Formula & Symmetry & System & Method & DFT-HSE06 adsorption energy of atomic hydrogen [eV] & DFT-HSE06 adsorption energy of atomic sulfur [eV] & HSE06 adsorption energy difference ΔE_H* − ΔE_S* [eV] \\
\hline
Cu7Ge & Fm-3m & (111) surface & the study of adsorption in HSE06 (starting from r2SCAN's structures) & -0.66 & -1.16 & 0.51 \\